Computed values

With r2SCAN, we obtain for MgTiCrO$_{5}$ (space group P$\bar{1}$, triclinic) (remark: another spin order may be lower) a net moment of 1.99 μB/formula unit.
Calculations on Mn$_{7}$GaN$_{2}$ (space group Fm$\bar{3}$m, cubic) with r2SCAN yield a total magnetic moment of 0.00 μB/formula unit.